Simulation summary

| Crystal | Symmetry | Method | Result |
|---|---|---|---|
| Sr2InReO6 | P21/c | DFT-r2SCAN | C44 78.4 GPa; C55 66.0 GPa; C66 73.8 GPa; C15 -2.0 GPa; C25 -2.3 GPa; C35 0.6 GPa |
| Cs4Ce3YSe8 | R-3m | r2SCAN+rVV10 | heat of formation -2.02 eV/atom |